Calculated properties

| Formula | Symmetry | Method | Result |
|---|---|---|---|
| rhombohedral CaIrB2O6 | R-3, #148 | DFT-HSE06 | size of the largest magnetic moment inside any iridium atomic sphere 0.54 μB |
| La3Co2O9 | Cc | DFT-HSE06 | size of the largest magnetic moment inside any cobalt atomic sphere 1.49 μB; size of the largest magnetic moment inside any oxygen atomic sphere 0.23 μB |
| rhombohedral strontium molybdenum fluoride (SrMoF6) | R-3, #148 | DFT-HSE06 | size of the largest magnetic moment inside any molybdenum atomic sphere 1.12 μB |
| trigonal LiKSbCl6 | P-31c, #163 | DFT-HSE06 | size of the largest magnetic moment inside any antimony atomic sphere 0.19 μB; size of the largest magnetic moment inside any chlorine atomic sphere 0.11 μB |
| monoclinic lanthanum scandium titanium sulfide (La2ScTiS6) | P21/c, #14 | DFT-HSE06 | size of the largest magnetic moment inside any titanium atomic sphere 0.77 μB |
| Na2AgPdF6 | P1 | DFT-HSE06 | size of the largest magnetic moment inside any palladium atomic sphere 0.63 μB; size of the largest magnetic moment inside any fluorine atomic sphere 0.11 μB |
| rhombohedral potassium sodium manganese chloride (K3Na3MnCl8) | R-3m, #166 | DFT-HSE06 | size of the largest magnetic moment inside any manganese atomic sphere 4.54 μB |
| monoclinic silver nickel palladium oxide (Ag3NiPd3O8) | C2/m, #12 | DFT-HSE06 | size of the largest magnetic moment inside any nickel atomic sphere 1.70 μB; size of the largest magnetic moment inside any palladium atomic sphere 0.33 μB |
| rhombohedral thallium manganese iodide (TlMn3I8) | R-3m, #166 | DFT-HSE06 | size of the largest magnetic moment inside any manganese atomic sphere 4.63 μB; size of the largest magnetic moment inside any thallium atomic sphere 0.12 μB |
| monoclinic Mn2Ba3Ge4O14 | C2, #5 | DFT-HSE06 | size of the largest magnetic moment inside any manganese atomic sphere 3.34 μB |
| MnAl2I2Br6 | C2/m | DFT-HSE06 | size of the largest magnetic moment inside any manganese atomic sphere 4.57 μB |
| monoclinic GaCuLaCaO5 | Cm, #8 | DFT-HSE06 | size of the largest magnetic moment inside any copper atomic sphere 0.68 μB |